{"formula": "Ga5NiLa3", "sg": "P-62m", "xc": "r2SCAN", "shear modulus [GPa]": 30.4, "Young's modulus [GPa]": 79.2, "Poisson ratio": 0.30, "density [g/cm³]": 6.85, "hydrostatic bulk modulus [GPa]": 65.6, "universal anisotropy index": 1.6}
{"formula": "PdSm4O7", "sg": "P-1", "xc": "r2SCAN", "shear modulus [GPa]": 64, "Young's modulus [GPa]": 168}
{"formula": "Cr2YCaO8", "sg": "F222", "xc": "r²SCAN+U", "shear modulus [GPa]": 42.0, "Young's modulus [GPa]": 112, "Poisson ratio": 0.33, "density [g/cm³]": 3.76, "hydrostatic bulk modulus [GPa]": 110, "universal anisotropy index": 2.7}
{"formula": "Mg2CoV2O8", "sg": "Cmce", "xc": "r²SCAN+U", "shear modulus [GPa]": 67.3, "Young's modulus [GPa]": 171, "Poisson ratio": 0.27, "density [g/cm³]": 3.91, "hydrostatic bulk modulus [GPa]": 124, "universal anisotropy index": 0.06}
{"formula": "Mo2GaLiO8", "sg": "P-1", "xc": "r2SCAN", "shear modulus [GPa]": 32, "Young's modulus [GPa]": 81}
{"formula": "Ba2Ni2Ga", "sg": "R-3m", "xc": "r²SCAN+rVV10", "shear modulus [GPa]": 9.7, "Young's modulus [GPa]": 26.1, "Poisson ratio": 0.35, "density [g/cm³]": 5.48, "hydrostatic bulk modulus [GPa]": 25.6, "universal anisotropy index": 23}
{"formula": "AgCu2SbS4", "sg": "I-42m", "xc": "r2SCAN", "shear modulus [GPa]": 22, "Young's modulus [GPa]": 59}
{"formula": "IrAlFeO6", "sg": "P-31c", "xc": "r²SCAN+U", "shear modulus [GPa]": 103, "Young's modulus [GPa]": 262, "Poisson ratio": 0.28, "density [g/cm³]": 6.86, "hydrostatic bulk modulus [GPa]": 190, "universal anisotropy index": 0.24}